Calculations on orthorhombic BeNiSi [Pnma, no. 62] (spin-unpolarized) with r²SCAN yield a calculated bandgap energy of 0.00 eV.